First-principles data

Compound & Symmetry & Functional & Result \\
\hline
Hf$_2$Zr$_2$CN$_3$ & P$\bar{3}$m1 & MACE-MPA-0 (machine-learned potential) & unit-cell volume (Z = 1) 98.08 Å³ \\
rock-salt YSb & Fm-3m & r2SCAN & unit-cell volume 239.7 Å³; number of atoms in the cell 8 \\